PbMg$_2$Cl$_6$ [P$\bar{3}$1m]; LAK; unit-cell volume 227.4 Å³; number of atoms in the cell 9
VWSb$_4$ [Cm]; AM05; unit-cell volume (Z = 2) 251.7 Å³
HoThAsSe [P4/mmm]; r2SCAN meta-GGA; unit-cell volume 101.3 Å³; number of formula units Z 1
PbCl2-type stannous chloride; r2SCAN+rVV10; unit-cell volume (Z = 4) 314.4 Å³
CePd2Al8 [C2/m, monoclinic]; DFT (PBEsol); unit-cell volume 381.7 Å³; number of formula units Z 2
NbPd2Sn [Fm-3m]; MACE-MPA-0 (machine-learned potential); unit-cell volume (Z = 4) 280.1 Å³
Fe3Ir2 [I4/mmm]; r2SCAN meta-GGA; unit-cell volume 132.4 Å³; number of atoms in the cell 10
NbZr$_3$Ti$_2$N$_6$ [P$\bar{3}$m1]; DFT (PBEsol); unit-cell volume 128.9 Å³; number of atoms in the cell 12; volume per atom 10.75 Å³
HfZr$_2$GeO$_8$ [P2/m]; DFT (PBEsol); unit-cell volume 142.0 Å³; number of formula units Z 1; volume per atom 11.83 Å³
wurtzite beryllium telluride; DFT (PBEsol); unit-cell volume (4 atoms) 88.13 Å³
CeAsS [P4/nmm]; DFT (PBE); unit-cell volume (Z = 2) 131.6 Å³; volume per atom 21.94 Å³
Y$_3$Th [Pm$\bar{3}$m]; DFT (PBEsol); unit-cell volume (Z = 1) 122.3 Å³